Computed values

compound; space group; theory; result
L11 CoPt; R-3m; GGA-PBE; "unit cell volume (hexagonal axes) 81.87 Å³; number of formula units Z 3"
Ac2Os2I; P-6m2; r²SCAN+rVV10; "unit cell volume (5 atoms) 154.4 Å³; volume per atom 30.88 Å³"
MgZnSbN3; P21; r²SCAN+rVV10; "volume of the conventional unit cell 157.3 Å³; number of formula units Z 2"
B6As5N; P31m; GGA-PBEsol; cell volume V (Z = 1) 144.9 Å³
MnTa2Fe; P4/mmm; DFT-LDA; "unit cell volume 54.10 Å³; number of formula units Z 1"
Ga4As3N; Pm-3m; r²SCAN; cell volume V (8 atoms) 135.1 Å³
NaN3; I4/mcm; r²SCAN+rVV10; unit cell volume (16 atoms) 193.8 Å³
MoSeTe; P3m1; PBE+D3(BJ); "cell volume (Z = 4) 262.2 Å³; volume per atom 21.85 Å³"
Li2CaHfS4; C2; r²SCANh; "unit-cell volume 622.7 Å³; number of atoms in the cell 32"
SnSSe; P63mc; rev-vdW-DF2; cell volume V (Z = 2) 148.6 Å³
SrTe; P63/mmc; r²SCAN; conventional cell volume (4 atoms) 152.9 Å³
Sr2ZrTiO6; Amm2; CHGNet 0.3.0 (machine-learned potential); "volume of the unit cell 276.8 Å³; number of atoms in the cell 20; volume per atom 13.84 Å³"
copper(II) chromite; Fd-3m; PET-OMat-S (machine-learned potential); "volume of the conventional unit cell 603.8 Å³; number of formula units Z 8; volume per atom 10.78 Å³"
Th3Pd5-type Er3Si5; -; r²SCAN+rVV10; volume of the unit cell (Z = 1) 149.9 Å³
Ta3NbW2Zn2; I4mm; PET-OMat-S (machine-learned potential); "volume of the conventional unit cell 267.8 Å³; number of formula units Z 2"
LaAgSn; F-43m; r²SCAN; "volume of the unit cell 339.5 Å³; number of formula units Z 4"
AgGe2TeSe2; Cmc21; r²SCAN+rVV10; "unit cell volume 631.0 Å³; number of atoms in the cell 24"
Zn2GaAl3O8; R-3m; GGA-PBEsol; "cell volume (hexagonal axes, 42 atoms) 407.5 Å³; volume per atom 9.704 Å³"
Bi2OS2; P4/nmm; r²SCAN+D3(BJ); unit cell volume (10 atoms) 216.5 Å³
Sc4C3; I-43d; HSE; "unit cell volume 374.0 Å³; number of formula units Z 4"
Y2ScAlO6; P21/c; MACE-MPA-0 (machine-learned potential); "cell volume 230.4 Å³; number of formula units Z 2"
Ru2TiGe; Fm-3m; HSE; "cell volume V 217.4 Å³; number of atoms in the cell 16"
K5AuSb2; R-3m; GGA-PBE; "unit cell volume (hexagonal axes, Z = 3) 911.0 Å³; volume per atom 37.96 Å³"
HfZr2Pt4Ge4; Immm; HSE; unit cell volume (Z = 2) 374.7 Å³